Zr4CTe5 (C2/m, no. 12) | r2SCAN+rVV10 | resistivity–mean free path product along the worst axis: 66.2 ×10⁻¹⁶ Ω m²
Mo3TiB4 (Amm2, no. 38) | r²SCAN | resistivity–mean free path product along the worst axis: 10.2 ×10⁻¹⁶ Ω m²